Calculated properties

At the optB88-vdW level, Ni2Zn2SbAs [P4mm] shows a volume of the conventional unit cell (6 atoms) of 92.22 Å³ and a volume per atom of 15.37 Å³.

At the DFT (LDA) level, PtTe [P63/mmc] shows a volume of the conventional unit cell of 83.40 Å³ and a number of atoms in the cell of 4.

According to DFT-PBEsol, ordered Ge0.7Si0.3 [R3m] has a volume of the conventional unit cell (hexagonal axes) of 661.1 Å³ and a number of atoms in the cell of 30.

At the PET-OMat-S (machine-learned potential) level, ScSrSi4 [I-4m2] shows a volume of the conventional unit cell of 242.4 Å³ and a number of atoms in the cell of 12.

At the r²SCAN+SOC level, TiW3 [Fm-3m] shows a volume of the conventional unit cell of 252.4 Å³ and a number of formula units Z of 4.

According to DFT-PBEsol, Li3KH4Se4 [P2] has a volume of the conventional unit cell of 241.3 Å³, a number of atoms in the cell of 12 and a volume per atom of 20.11 Å³.

According to SevenNet-l3i5 (machine-learned potential), BaO2 [Immm] has a volume of the conventional unit cell (Z = 2) of 113.8 Å³.

According to DFT-PBE, Te2Se [P1] has a volume of the conventional unit cell (Z = 1) of 94.85 Å³ and a volume per atom of 31.62 Å³.

According to DFT-PBEsol, AlGa2Fe6 [C2/m] has a volume of the conventional unit cell (18 atoms) of 215.3 Å³.

At the HSE06+D3(BJ) level, ordered Hf0.5Ti0.5Te3 [Pm] shows a volume of the conventional unit cell (8 atoms) of 206.6 Å³.

At the DFT-PBEsol level, Hf6C3O2 [C2/m] shows a volume of the conventional unit cell of 284.5 Å³ and a number of formula units Z of 2.

At the DFT-PBE level, NiW3 [Pm-3m] shows a volume of the conventional unit cell (4 atoms) of 59.51 Å³.

According to SevenNet-0 (machine-learned potential), ordered Hf0.5Zr0.5O2 [Pc] has a volume of the conventional unit cell of 138.0 Å³ and a number of atoms in the cell of 12.

At the DFT-PBEsol level, SnHfS4 [Imma] shows a volume of the conventional unit cell of 546.4 Å³, a number of atoms in the cell of 24 and a volume per atom of 22.77 Å³.

At the optB88-vdW level, TiCu2Rb2S4 [P42/mcm] shows a volume of the conventional unit cell of 413.5 Å³ and a number of formula units Z of 2.

At the DFT-r2SCAN level, BiAgP2Se6 [R-3] shows a volume of the conventional unit cell (hexagonal axes, Z = 6) of 1655 Å³.

At the r²SCAN+U level, Sr8Cu7MgF32 [Immm] shows a volume of the conventional unit cell (96 atoms) of 1355 Å³.

According to GAM, rocksalt ZnPo has a volume of the conventional unit cell (8 atoms) of 240.1 Å³ and a volume per atom of 30.02 Å³.

According to rVV10, C12H12Br12 [P-1] has a volume of the conventional unit cell (36 atoms) of 584.5 Å³.

At the MACE-MPA-0 (machine-learned potential) level, Ag [Im-3m] shows a volume of the conventional unit cell of 36.52 Å³, a number of atoms in the cell of 2 and a volume per atom of 18.26 Å³.

At the r²SCAN+rVV10 level, V2CrBeB2O12 [C2] shows a volume of the conventional unit cell of 481.0 Å³ and a number of atoms in the cell of 36.

At the r²SCAN+U level, Ni3CuO4 [Pm-3m] shows a volume of the conventional unit cell (8 atoms) of 73.20 Å³.

At the PET-OMat-S (machine-learned potential) level, TiWO5 [Pm] shows a volume of the conventional unit cell of 173.2 Å³ and a number of formula units Z of 2.

According to vdW-DF3-opt2, GaN [P42/mnm] has a volume of the conventional unit cell of 96.85 Å³, a number of atoms in the cell of 8 and a volume per atom of 12.11 Å³.

According to PET-MAD-S 1.6+D3(BJ) (machine-learned potential), epsilon-InSe [P-6m2] has a volume of the conventional unit cell of 234.0 Å³ and a number of formula units Z of 4.

At the Stillinger-Weber (force field) level, CdHgSSe [Pmm2] shows a volume of the conventional unit cell of 105.6 Å³ and a number of formula units Z of 1.

According to DFT-HSE06, Ga7Ag8SbO16 [R-3m] has a volume of the conventional unit cell (hexagonal axes, 96 atoms) of 1212 Å³.

At the DFT (LDA) level, Zn3P2S8 [P-4n2] shows a volume of the conventional unit cell (Z = 2) of 517.1 Å³ and a volume per atom of 19.89 Å³.

At the r²SCAN+rVV10 level, TiPd2Te3 [P21/m] shows a volume of the conventional unit cell of 292.9 Å³ and a number of formula units Z of 2.

According to r²SCAN+D4, La2Ag2O5 [C2/m] has a volume of the conventional unit cell (18 atoms) of 270.5 Å³.

According to DFT-r2SCAN, Ta4NbV3W4Mo4 [Amm2] has a volume of the conventional unit cell of 509.9 Å³, a number of atoms in the cell of 32 and a volume per atom of 15.94 Å³.

According to DFT (LDA), InC [P63/mmc] has a volume of the conventional unit cell of 63.22 Å³ and a number of formula units Z of 2.